Calculated properties

When Rb3LaPu2Se6 (C2/m) is calculated with r²SCAN+rVV10, the net magnetic moment μ is 0.83 Bohr magnetons per atom.

We ran SOGGA on ordered AlAs0.2Sb0.8 (Cm) and found that its ΔHf is -0.08 eV/atom.

We ran r²SCAN+rVV10 on K3TmY2S6 (C2/m) and found that its K 3p electron count per atom (filled states) is 6.0, its occupied K 3p band centre relative to the VBM is -12.74 eV, its Tm 5d electron count per atom (filled states) is 1.8, its Y 4d electron count per atom (filled states) is 1.7, its S 3p electron count per atom (filled states) is 4.9 and its occupied S 3p band centre relative to the VBM is -1.47 eV.

When the (110) surface of Fe2VGa (Fm-3m) (ending in Fe2VGa over Fe2VGa) is calculated with r2SCAN meta-GGA, the local magnetic moment of the topmost Fe atoms is 2.69 Bohr magnetons.

We ran r2SCAN meta-GGA on CsRb2F3 (Immm) and found that its average electron effective mass is 0.46 m_e.

We ran r²SCAN+U on InVF6 (R-3) and found that its shear modulus μ is 28.6 GPa, its elastic modulus (E) is 62.2 GPa, its Poisson's coefficient ν is 0.09, its volumetric mass density is 4.28 g/cm^3, its modulus of hydrostatic compression is 20.0 GPa and its AU is 4.5.

We ran r2SCAN meta-GGA on NbPd5 (Cmmm) and found that its stiffness matrix element C11 is 272 GPa, its stiffness matrix element C12 is 162 GPa, its stiffness matrix element C13 is 157 GPa, its stiffness matrix element C22 is 268 GPa, its stiffness matrix element C23 is 155 GPa and its stiffness matrix element C33 is 275 GPa.

When RbK2P (Fm-3m) is calculated with LAK, the net magnetic moment μ is 0.00 Bohr magnetons per atom.

We ran r2SCAN meta-GGA on MnCuGa (P63/mmc) and found that its optical reflectivity R at 450 nm is 51 %, its optical reflectivity R at 550 nm is 52 %, its optical reflectivity R at 633 nm is 52 % and its optical reflectivity R at 650 nm is 52 %.

When ordered Sc2Te2.5Se0.5 (C2/m) (300 K) is calculated with r²SCAN+rVV10, the lattice thermal conductivity (kL) is 2.7 W/(m·K), the lattice thermal conductivity without isotope scattering is 2.8 W/(m·K), the lattice thermal conductivity at a crystallite size of 100 nm is 1.9 W/(m·K), the lattice thermal diffusivity is 1.9 mm²/s, the isochoric heat capacity per unit volume is 1.40 MJ/(m³ K) and the anharmonic phonon linewidth as a percentage of phonon frequency (weighted by heat capacity) is 1.7.

We ran r²SCAN+rVV10 on Y2MgTe4 (C2/m) and found that its square root of the a-axis mean-square displacement of Y at 298 K is 0.104 Å, its √⟨u_b²⟩ of Y at 298 K is 0.097 Å, its √⟨u_c²⟩ of Y at 298 K is 0.098 Å, its square root of the a-axis mean-square displacement of Mg at 298 K is 0.122 Å, its √⟨u_b²⟩ of Mg at 298 K is 0.138 Å and its √⟨u_c²⟩ of Mg at 298 K is 0.132 Å.

When SrPd6SiAs3 (P-6m2) is calculated with r2SCAN meta-GGA, the free-carrier plasma energy without interband screening is 3.32 eV, the minimum unscreened plasma energy over polarizations is 3.26 eV, the lowest plasmon energy is 16.01 eV, the −Re(ε)/Im(ε) at a wavelength of 633 nm is 0.37, the solar absorptance of an opaque sample is 40 % and the luminous transmittance of a 10 nm thick film is 33 %.